Simulation summary

K3 Rb1 S2 (space group P4̄m2) by r²SCAN+rVV10 -> formation energy -1.25 eV/atom
Fe8 Hf3 Ir1 (space group R3m) by r2SCAN -> formation energy -0.26 eV/atom
Cs1 Fe1 S2 (space group Immm) by r²SCAN+rVV10 -> formation energy -1.10 eV/atom
Be1 Cu1 Hg1 S3 (space group Imm2) by LDA (remark: doubtful: it includes the strain energy of another functional's geometry) -> formation energy -0.50 eV/atom
Cu5 Ge1 Ni1 Sc2 (space group Cm) by r2SCAN -> formation energy -0.29 eV/atom
TiTaPdCu (space group P4mm) by r2SCAN -> formation energy -0.28 eV/atom
Cl6 Li1 Mg1 Rb3 (space group R3̄c) by r²SCAN+rVV10 -> formation energy -2.27 eV/atom
Ag2 Cl7 Cs1 K2 (space group I4/mmm) by r²SCAN+rVV10 -> formation energy -1.51 eV/atom